DFT results

At the r²SCAN level, trirutile Al2TeO6 shows a net magnetic moment of 0.00 μB/formula unit. According to r²SCAN, CsNpCuS3 in Cmcm has a total magnetic moment per formula unit of 3.0 μB. At the r²SCAN level, trigonal Ni2Al in P-3m1, trigonal shows a total spin moment per formula unit of 0.00 μB. According to PBE, hexagonal GdPdZn in P-62m, hexagonal has a total magnetic moment of 0.00 μB/formula unit. According to r²SCAN, rhombohedral Zr2Cu3Si in R-3m, rhombohedral (remark: another spin order may be lower) has a net magnetic moment of 2.15 μB per formula unit. At the PBE level, orthorhombic Sc3CoC4 in Immm, orthorhombic shows a net magnetic moment of 0.00 μB per formula unit. At the r²SCAN level, Nb3ZnN in Cmcm shows a magnetic moment of 0.00 μB per formula unit. According to revPBE, FeCoNi2 in Pmmm (remark: another spin order may be lower) has a total magnetic moment per formula unit of 5.64 μB. At the PBE level, tetragonal Co3Cu in I4/mmm, tetragonal (remark: another spin order may be lower) shows a total magnetic moment of 5.08 μB per formula unit. At the r²SCAN level, hexagonal Y3GaN2 in P63/mmc, hexagonal shows a magnetic moment per formula unit of 0.00 μB. According to r²SCAN, cubic Mn4Si in Pm-3m, cubic has a total spin moment of 5.92 μB per formula unit. At the r²SCAN level, cubic CaAu5 in F-43m, cubic shows a total spin moment of 0.00 μB/formula unit. At the r²SCAN level, CsLuO2 in R3m shows a magnetic moment of 0.00 μB per formula unit. At the MS0 level, MnP2 in P6/mmm (remark: not the ground state; doubtful: this method may have relaxed the cell to another structure than the given one) shows a total spin moment of 0.70 μB per formula unit. According to r²SCAN, tetragonal Hf2FeNi9 in P4/mmm, tetragonal has a net moment per formula unit of 5.42 μB. According to r²SCAN, trigonal BeMn2Se2Te in P3m1, trigonal (remark: not the ground state) has a net magnetic moment of 10.00 μB/formula unit.